Simulation summary

Calculations on Ag5TeSe2 (I4/mmm, tetragonal) with r2SCAN+rVV10 yield a reflectance trough wavelength of 560 nm and a reflectance at the dip minimum of 30 %.
Calculations on Cu3V2F12·12H2O (P-1, triclinic) with r2SCAN+U yield a shear modulus of 16.1 GPa, a modulus of elasticity in tension of 41.8 GPa, a Poisson's ratio ν of 0.30, a D_calc of 2.70 g/cm^3, a bulk modulus −V(∂P/∂V) of 31.4 GPa and a universal anisotropy index A^U of 0.87.
Calculations on TiPdSb (P-62m, hexagonal) with r2SCAN yield a nearest-neighbour bond length d(Pd–Sb) of 2.60 Å and a nearest-neighbour bond length d(Ti–Sb) of 2.87 Å.
Calculations on BaCo2(P2O7)2 (P-1, triclinic) with r2SCAN+U shifted to the HSE06 gap yield a long-wavelength refractive index of 1.77, an electronic contribution to the dielectric constant of 3.15, a RI at 589 nm of 1.86, an optical birefringence (λ → ∞) of 0.075, an optical anisotropy Δn (589 nm) of 0.108 and a ν_d of 8.7.
Calculations on Y6AtO12 (R-3) with r2SCAN yield an E_above_hull of 0.0 meV/atom, a D_calc of 5.81 g/cm^3 and a ΔE_f with SOC of -3.145 eV/atom.
With PET-OMat-S (machine-learned potential), we obtain for TaNi (P2_1/m, monoclinic) a minimum optical phonon frequency ω_min at the Γ point (imaginary modes negative) of 91.77 cm^-1.
Calculations on a Ni-for-Zr substitution (NiZr) in ferroelectric orthorhombic ZrO2 with r2SCAN, against HSE06's band edges yield a defect donor level below the conduction band edge of 4.43 eV, a depth of the deepest nickel defect level of 1.85 eV and an acceptor level position above E_v of 1.44 eV.
Calculations on SrZnTeO5 (C2/c) with r2SCAN yield an E_above_hull of 5 meV/atom, a crystal binding energy relative to isolated atoms of 4.37 eV/atom, a D_calc of 5.52 g/cm^3 and a ΔE_f with SOC of -1.893 eV/atom.
With r2SCAN+rVV10 with HSE06 band edges, we obtain for Cl on S's site in CsCuS4 (P212121) (site 4a at 0.18 0.9 0.1, in the growth that favours it most) a formation energy with the Fermi level at midgap of 1.36 eV.
Calculations on In2Mo15Se19 (R-3c) with r2SCAN yield an In 5s partial density of states at the Fermi level per eV per In atom of 0.053, an In 5p partial density of states at the Fermi level per eV per In atom of 0.082, a Mo 4d partial density of states at the Fermi level per eV per Mo atom of 0.76 and a Se 4p partial density of states at the Fermi level per eV per Se atom of 0.33.
With r2SCAN, we obtain for NbPd14Ag (P4/mmm, tetragonal) a Nb 4d partial density of states at the Fermi level per eV per Nb atom of 0.31, a Pd 4d partial density of states at the Fermi level per eV per Pd atom of 0.83 and an Ag 4d partial density of states at the Fermi level per eV per Ag atom of 0.061.
With HSE06, we obtain for V6Mo3TiCr2 (Immm, orthorhombic) an E_f of 0.12 eV/atom.
With r2SCAN+U shifted to the HSE06 gap, we obtain for BiNi2FeO6 (R3, rhombohedral) a n(E ⊥ c) at 589 nm of 2.69 and a RI at 589 nm (along c) of 2.60.
With r2SCAN+U, we obtain for BaYCo4O7 (Cmc2_1, orthorhombic) an electron effective mass along a of 8.9 m0 and an electron effective mass m_e* along the c direction of 16 m0.
With r2SCAN with spin–orbit coupling, we obtain for holes in K3B6O10Cl (R3m) (remark: The holes are so heavy that they may hop rather than move in bands, which the calculation assumes) a maximum S²σ/τ at 300 K of 2.6 ×10¹⁰ W/(m K² s), a maximum S²σ/τ at 600 K of 3.9 ×10¹⁰ W/(m K² s) and a maximum S²σ/τ at 900 K of 4.4 ×10¹⁰ W/(m K² s).
With r2SCAN+rVV10, we obtain for Cs2RuBr2Cl4 (I4/mmm) a computed smallest valence-to-conduction band separation at the same k-point of 0.46 eV.